According to r²SCAN, MgCd2ZnO4 (space group No. 74) has a specific isochoric heat capacity cv at T = 298 K of 0.449 kJ/(kg K).

According to r²SCAN with HSE06 band edges, the N_O defect in zircon-type cerium(IV) silicate (in the growth that favours it most) has a formation energy (charge +1, Fermi level at VBM) of 2.14 eV, a formation energy (charge 0, Fermi level at VBM) of 3.58 eV and a formation energy (charge -1, Fermi level at VBM) of 5.58 eV.

According to HSE, the Va_Ge–F_O center in rutile germania (remark: the host may rearrange around F_O–v_Ge(0); F_O–v_Ge can rearrange into a lower defect) has a total magnetization for charge state q = 0 of 1 Bohr magnetons.

According to HSE06 + SOC, holes in TiS2 (space group P63mc) has a maximum PF/τ at 300 K of 9.6 ×10¹⁰ W/(m K² s), a maximum PF/τ at 600 K of 26 ×10¹⁰ W/(m K² s) and a maximum PF/τ at 900 K of 47 ×10¹⁰ W/(m K² s).

At the r²SCAN level, SrLa5In6 (space group No. 71) shows a DOS at EF of 0.59 per eV per atom.

According to r²SCAN, Pd3In2Ga2 (space group Immm) has a resistivity–mean free path product along the worst axis of 19.3 ×10⁻¹⁶ Ω m².

At the r²SCAN and r²SCAN+rVV10 level, zinc indium telluride (ZnIn2Te4) (space group No. 121) (remark: signs depend on the cell's orientation) shows a r41 (ionic) of 0.87 pm/V and a r63 (ionic) of -0.35 pm/V.

At the r²SCAN + SOC level, electrons in chalcopyrite CdGeP2 (space group I-42d) shows a Seebeck coefficient at 900 K and a carrier concentration of 1e+18 cm⁻³ of -543 uV/K, a Seebeck coefficient at 900 K and a carrier concentration of 1e+19 cm⁻³ of -364 uV/K, a Seebeck coefficient at 900 K and a carrier concentration of 1e+20 cm⁻³ of -242 uV/K and a Seebeck coefficient at 900 K and a carrier concentration of 1e+21 cm⁻³ of -125 uV/K.

At the r²SCAN level, Ca3Ga2Sn2 (space group No. 71) shows a plasma frequency of 2.70 eV, an RMS Fermi velocity of 5.51 ×10⁵ m/s, a figure of merit ρ0λ of 38.6 ×10⁻¹⁶ Ω m², an ωp,min of 1.43 eV, a largest principal plasma frequency of 3.16 eV and a product of bulk resistivity and mean free path (ρ0λ) along the optimal axis of 25.4 ×10⁻¹⁶ Ω m².

According to r²SCAN, NaCaAsO4 (space group Pnma) has an ε∞ of 2.67, an ionic contribution to the dielectric constant of 3.53, an optical refractive index of 1.63, a refractive index anisotropy (Δn) of 0.017, a sub-bandgap reflectance of 0.058 and a high-frequency polarizability α∞ of 8.48 Å³ per formula unit.

At the r²SCAN level, HfIrCu (space group Cmcm) shows a nearest-neighbour Cu–Cu distance of 2.53 Å, an Ir–Cu nearest-neighbor distance of 2.61 Å and a Hf–Ir nearest-neighbor distance of 2.71 Å.

At the r²SCAN level, Mg3PtBi (space group P21/m) shows an unscreened plasma energy of the conduction electrons of 3.68 eV, an unscreened plasma energy (minimum over polarisation directions) of 2.13 eV, an energy of the lowest-lying plasmon of 12.16 eV, a solar absorptance of an opaque sample of 46 %, a visible light transmittance of a 10 nm film of 18 % and a hyperbolic spectral bandwidth Δ(ħω) of 0.19 eV.